Simulation summary

compound	space group	functional	result
GaZnPdNi	No. 216	r²SCAN	conventional cell volume (16 atoms) 208.6 Å³; volume per atom 13.04 Å³
SbPbPO6	No. 149	MACE-MPA-0 (machine-learned potential)	conventional cell volume (Z = 1) 120.4 Å³; volume per atom 13.37 Å³
GaMoTi2	No. 225	PET-OMAD-S (machine-learned potential)	conventional cell volume (Z = 4) 242.8 Å³
In3AlCuAg	No. 24	r²SCAN	conventional cell volume (24 atoms) 504.5 Å³; volume per atom 21.02 Å³
Al3Cu2Rh	No. 42	r²SCAN	conventional cell volume (Z = 4) 328.9 Å³
NiPtZr2Si4	No. 6	PET-OMat-S (machine-learned potential)	conventional cell volume 122.2 Å³; number of formula units Z 1
CrV5P6O24	No. 1	r²SCAN+U	conventional cell volume 425.5 Å³; number of formula units Z 1
GeS	R3m	LDA	conventional cell volume (hexagonal axes, 6 atoms) 112.0 Å³
Al4GaPAs4	No. 44	PET-MAD-S 1.6 (machine-learned potential)	conventional cell volume (20 atoms) 447.7 Å³
Ti8O13	No. 148	r²SCAN	conventional cell volume (hexagonal axes) 722.0 Å³; number of formula units Z 3
CrMo6W	No. 123	r²SCAN	conventional cell volume 122.0 Å³; number of atoms in the cell 8; volume per atom 15.25 Å³
MoCsOBr3F2	No. 2	rev-vdW-DF2	conventional cell volume (16 atoms) 439.5 Å³; volume per atom 27.47 Å³
Pt3AgTa	No. 8	EAM (force field)	conventional cell volume (Z = 2) 158.9 Å³
Al2TiSc3O9	No. 164	r²SCAN	conventional cell volume (15 atoms) 152.8 Å³
AlZr8N7	P63/mmc	r²SCAN	conventional cell volume 420.5 Å³; number of atoms in the cell 32
AlReSi	No. 129	HSE06	conventional cell volume (Z = 2) 80.52 Å³
Cu3CdTi8	No. 12	PET-OMAD-S (machine-learned potential)	conventional cell volume (24 atoms) 373.5 Å³
strontium orthogermanate (Sr2GeO4)	No. 139	r²SCAN	conventional cell volume (14 atoms) 181.6 Å³
B2NSb	No. 187	vdW-DF	conventional cell volume (4 atoms) 72.17 Å³
rock-salt InSe	Fm-3m	LDA	conventional cell volume 191.5 Å³; number of formula units Z 4; volume per atom 23.94 Å³
LiTiOF3	Pc	r²SCANh	conventional cell volume (Z = 2) 126.1 Å³
Cr2Ti7Na2O19	No. 12	PBE+U	conventional cell volume (Z = 2) 710.4 Å³; volume per atom 11.84 Å³
Ni5PtCo2	No. 123	GGA-PBEsol	conventional cell volume (8 atoms) 88.40 Å³; volume per atom 11.05 Å³
Cr3Mn2O10	No. 136	r²SCAN+U	conventional cell volume 281.1 Å³; number of formula units Z 2
Pb4Se2STe	No. 8	optB88-vdW	conventional cell volume 505.7 Å³; number of atoms in the cell 16; volume per atom 31.61 Å³
MoZr2TiSi8	Amm2	r²SCAN	conventional cell volume (24 atoms) 369.4 Å³
NiCu3O4	No. 12	r²SCAN+U	conventional cell volume 169.0 Å³; number of formula units Z 2
Zr2Sc2Se3S3	No. 6	HSE06	conventional cell volume 229.9 Å³; number of formula units Z 1
PdCo2Ca3N2	No. 115	r²SCAN	conventional cell volume 133.0 Å³; number of formula units Z 1; volume per atom 16.63 Å³
Ta2W3	Fmmm	r²SCAN	conventional cell volume (Z = 4) 332.0 Å³
elemental lithium (Li)	No. 225	GGA-PBEsol	conventional cell volume 81.44 Å³; number of atoms in the cell 4
ZrNi2Sb	P63/mmc	GGA-PBEsol	conventional cell volume (Z = 2) 124.0 Å³